r2SCAN+rVV10 predicts that triclinic BaHfSe₃ (space group P1̄, #2) has a formation energy of -1.90 eV per atom. r2SCAN+U predicts that Ca3Ni2O7 (space group Cmc21) has a formation energy of -2.02 eV per atom. r2SCAN+rVV10 predicts that CuC8H16S4I (space group I4) has a formation energy of -0.12 eV per atom. GGA-PBEsol gives tetragonal Pt₄NiCd (space group P4/mmm, #123) a formation energy of -0.12 eV per atom. r²SCAN predicts that orthorhombic Hf₆Mo₂WPd₃ (space group Cmmm, #65) has a formation energy of -0.42 eV per atom. r²SCAN gives monoclinic YCu₁₁Si (space group C2/m, #12) a formation energy of -0.14 eV per atom. r2SCAN+rVV10 gives trigonal CuC (space group P3̄m1, #164) a formation energy of 0.02 eV per atom. PET-OMAD-S (machine-learned potential) gives orthorhombic La₄Ge₂SSe (space group Cmmm, #65) a formation energy of -1.41 eV per atom. RPA@r2SCAN gives cubic HfRh₂Zn (space group Fm3̄m, #225) a formation energy of -0.87 eV per atom. GGA-PBEsol gives wurtz-stannite Ag2HgGeS4 (space group Pmn21) a formation energy of -0.25 eV per atom. revTPSS predicts that Au (space group Fm-3m) has a formation energy of 0.00 eV per atom. r²SCAN predicts that monoclinic Sc₂TiP₃ (space group C2/m, #12) has a formation energy of -1.53 eV per atom.